{"formula": "SrTcF₆ (strontium technetium fluoride)", "sg": "R3̄m, rhombohedral", "xc": "DFT-r2SCAN", "me* [mₑ]": 9.70}